{"compound": "CsRbAs2F8", "space_group": "#5", "method": "PBEsol", "unit-cell volume [Å³]": 481.8, "number of atoms in the cell": 24}
{"compound": "CdZnTe2", "space_group": "P-3m1", "method": "optB88-vdW", "unit-cell volume [Å³]": 245.3, "number of atoms in the cell": 8}
{"compound": "TlSr2AsCl2", "space_group": "P-6m2", "method": "r²SCAN", "unit-cell volume [Å³]": 193.3, "number of formula units Z": 1}
{"compound": "GaSe", "space_group": "Cm", "method": "PET-MAD-S 1.6+D3(BJ) (machine-learned potential)", "unit-cell volume [Å³]": 195.1, "number of formula units Z": 4}
{"compound": "Ge2Si", "space_group": "#44", "method": "GFN1-xTB (tight binding)", "unit-cell volume [Å³]": 282.4, "number of atoms in the cell": 12}
{"compound": "NbSnSSe3", "space_group": "#156", "method": "r²SCAN+rVV10", "unit-cell volume [Å³]": 138.5, "number of atoms in the cell": 6}
{"compound": "Sc4AsO2", "space_group": "#66", "method": "r²SCAN", "unit-cell volume [Å³]": 500.4, "number of atoms in the cell": 28, "volume per atom [Å³]": 17.87}
{"compound": "HfTaTi2N4", "space_group": "#25", "method": "r²SCAN+D3(BJ)+SOC", "unit-cell volume (Z = 1) [Å³]": 81.58}
{"compound": "GaAlAs2", "space_group": "R3m", "method": "MACE-MPA-0+D3(BJ) (machine-learned potential)", "unit-cell volume (hexagonal axes) [Å³]": 547.3, "number of atoms in the cell": 24}
{"compound": "HfTaGe", "space_group": "#129", "method": "PBEsol", "unit-cell volume (6 atoms) [Å³]": 107.3}
{"compound": "TaNi6Ga", "space_group": "#187", "method": "PET-OMat-S (machine-learned potential)", "unit-cell volume [Å³]": 94.99, "number of formula units Z": 1}
{"compound": "Zr8Co3Ni", "space_group": "P422", "method": "EAM (force field)", "unit-cell volume (12 atoms) [Å³]": 216.8}